With an optimally tuned hybrid (PBE-based), we obtain for AlMgCa3CO2N (space group R3m) a calculated difference between the minimum direct gap and the fundamental gap with the optimally tuned hybrid functional of 0.91 eV, a tuned fraction of short-range exact exchange of 20.1 % and a WF spread Ω for the orbital used to tune the hybrid of 2.35 Å².
With an optimally tuned hybrid (PBE-based, with a spin-orbit correction), we obtain for HgSb2O6 (space group P-31m) a calculated difference between the minimum direct gap and the fundamental gap with the optimally tuned hybrid functional of 0.78 eV.
Calculations on Mg2Si (space group Fm-3m) with an optimally tuned hybrid (PBE-based) yield a calculated difference between the minimum direct gap and the fundamental gap with the optimally tuned hybrid functional of 1.90 eV, a tuned fraction of short-range exact exchange of 15.7 % and a WF spread Ω for the orbital used to tune the hybrid of 4.76 Å².